formula, space group, functional, remark, result
L1₁-ordered CuPt, -, GGA-PBE, -, unit cell volume (hexagonal axes) 84.02 Å³; number of formula units Z 3; volume per atom 14.00 Å³
tetragonal Ca1 O4 Sr1, No. 97, CHGNet 0.3.0 (machine-learned potential), -, conventional cell volume (12 atoms) 151.5 Å³
T-La2CuO4, I4/mmm, GGA-PBE, -, unit cell volume 192.3 Å³; number of atoms in the cell 14
triclinic Br11 I1 Pb2 Th2, No. 1, r²SCAN, -, unit-cell volume 612.0 Å³; number of formula units Z 1
orthorhombic F1 O6 Sb1 Ta2, No. 74, r²SCAN, -, unit cell volume 566.0 Å³; number of formula units Z 4
Heusler Cu2MnIn, -, PBE+D3, -, conventional cell volume (16 atoms) 228.2 Å³
cubic Al1 Fe2 Mo1, No. 225, r²SCAN, not the ground state; doubtful, volume of the unit cell 207.9 Å³; number of formula units Z 4
orthorhombic Al6 As8 In2 Mg1 Te1, No. 36, r²SCAN, -, unit cell volume (72 atoms) 1801 Å³